Computed values

Compound	Space group	Case	Theory	Remark	Surface energy [J/m²]
(0001)-oriented Mg4Pd3Au surface	R-3m	terminated by half a layer of Au over Mg	r2SCAN	-	1.17
(101)-oriented TeClF5 surface	P1	-	r2SCAN+rVV10	-	0.13
HfAuN	I4/mmm	(100) surface, 7.7 Å film	mBEEF	doubtful: it includes the strain energy of another functional's geometry	1.46
NaPb12WS14	R-3	(10-11) surface	r2SCAN+rVV10	-	0.47
(121)-oriented perovskite CaNbO3 surface	-	-	r2SCAN	-	1.43
(001)-oriented Sr3Cu2Ga4 surface	C2/m	terminated by Ga over Sr	r2SCAN	-	0.77
(100)-oriented NiSn4 surface	P4/nbm	film thickness 9.4 Å	r2SCAN	doubtful	0.73
(011)-oriented HOF surface	P212121	-	r2SCAN+rVV10	-	0.15
(001)-oriented Mn11Pd21 surface	P4/mmm	-	r2SCAN	-	1.70
(001)-oriented CuMgAuSiTe4 surface	I-4	-	r2SCAN+rVV10	-	0.47
(100)-oriented Sr13Si14O surface	C2/m	terminated by 2 Sr over Sr	r2SCAN	-	0.45
(001)-oriented TiTa6W5 surface	Immm	film thickness 20.5 Å	PBEsol	-	3.05
(152)-oriented Cd5TeSe4 surface	Imm2	-	r2SCAN+rVV10	-	0.45
wurtzite ZnO	P63mc	(11-20) surface	r2SCAN	-	1.17
LiAlH4	P21212	(001) surface	r2SCAN	-	0.49
(110)-oriented LiAlO2 surface	I-42d	-	r2SCAN	-	1.82
(100)-oriented BaInP surface	Pnma	film thickness 15.2 Å	PET-OMat-S (machine-learned potential)	-	0.64
(113)-oriented Mg3AuGa3 surface	C2/m	-	r2SCAN	-	0.76
(113)-oriented NbFeRuAl surface	P4/nmm	spin-paired calculation	r2SCAN	-	3.07
(100)-oriented NaIO3 surface	Pnma	film thickness 9.6 Å	LDA	doubtful: it includes the strain energy of another functional's geometry	0.52
(332)-oriented Co2B surface	I4/mcm	-	r2SCAN	-	2.77
Rb3CuO2F2	Immm	(001) surface	r2SCAN+rVV10	-	0.38
Ga2ZrI6	R-3	(2-1-16) surface	r2SCAN+D4	-	0.16
(110)-oriented Na2CdCl4 surface	Pbam	terminated by Na over Cl	r2SCAN	-	0.28